Calculated properties

compound; symmetry; method; result
Mg2PdAu3Zn10; Cm; r²SCAN; "unit-cell volume 508.6 Å³; number of atoms in the cell 32"
rhombohedral AgLiTcCl₆; R3, rhombohedral; rVV10; unit-cell volume (hexagonal axes, Z = 3) 595.8 Å³
rhombohedral In₃Ga₂AsSb₄; R3m, rhombohedral; r2SCAN+rVV10; "unit-cell volume (hexagonal axes) 925.5 Å³; number of formula units Z 3; volume per atom 30.85 Å³"
tetragonal GdOCl; P4/nmm, tetragonal; GGA-PBE; "unit-cell volume 106.7 Å³; number of atoms in the cell 6"
Sc12V8C19; R3m; r²SCAN; "unit-cell volume (hexagonal axes) 1330 Å³; number of formula units Z 3"
hexagonal TmTa₂B₆; P6/mmm, hexagonal; r²SCAN; "unit-cell volume 87.21 Å³; number of atoms in the cell 9"
ZrAs2; Pnma; PET-OMAD-S (machine-learned potential); "unit-cell volume (Z = 4) 223.6 Å³; volume per atom 18.64 Å³"
monoclinic Ba₃Zn₂SnPb₃; Cm, monoclinic; PET-OMAD-S (machine-learned potential); "unit-cell volume 565.2 Å³; number of atoms in the cell 18"
trigonal ordered Hf₀.₅Ti₀.₅Ta₂Nb₂Se₈; P3m1, trigonal; optB88-vdW; unit-cell volume (26 atoms) 553.0 Å³
Pt2Pb5; R-3m; HSE06; "unit-cell volume (hexagonal axes) 561.3 Å³; number of atoms in the cell 21; volume per atom 26.73 Å³"
hexagonal Zr₆NiBi₂; P6̄2m, hexagonal; LDA; unit-cell volume (9 atoms) 188.7 Å³
K4V2O7; P212121; r²SCAN; "unit-cell volume 967.2 Å³; number of formula units Z 4; volume per atom 18.60 Å³"
LaIBr2; Cmcm; r2SCAN+rVV10; unit-cell volume (Z = 4) 517.8 Å³
rhombohedral Hg₂OS; R3m, rhombohedral; r2SCAN+rVV10; "unit-cell volume (hexagonal axes) 950.0 Å³; number of formula units Z 9"
Mo2SSe3; Pmn21; PET-OMAD-S+D3(BJ) (machine-learned potential); "unit-cell volume 217.2 Å³; number of formula units Z 2"
tetragonal Mn₃AuN; P4̄m2, tetragonal; MACE-MPA-0 (machine-learned potential); unit-cell volume (5 atoms) 62.72 Å³
AlSb; F-43m; GGA-PBEsol; unit-cell volume (Z = 4) 233.4 Å³
rhombohedral Mg₂GeHgO₄; R3m, rhombohedral; PBE+D3(BJ); "unit-cell volume (hexagonal axes) 299.4 Å³; number of atoms in the cell 24; volume per atom 12.48 Å³"
monoclinic K₄Co₇O₁₆; P2₁, monoclinic; r²SCAN; unit-cell volume (Z = 2) 666.5 Å³
Ni2In-type Zr₂Al; -; GGA-PBEsol; unit-cell volume (Z = 2) 119.8 Å³
monoclinic Cu₂Sb₂S₅; C2/m, monoclinic; rVV10; "unit-cell volume 409.0 Å³; number of atoms in the cell 18"
α-NaOH; -; PBE+D3(BJ)-ATM; unit-cell volume (12 atoms) 125.2 Å³
trigonal Zr₂NbVN₄; P3m1, trigonal; TPSS; "unit-cell volume 87.62 Å³; number of atoms in the cell 8; volume per atom 10.95 Å³"
SnZnSeTe; P3m1; r²SCAN; "unit-cell volume 132.9 Å³; number of formula units Z 1"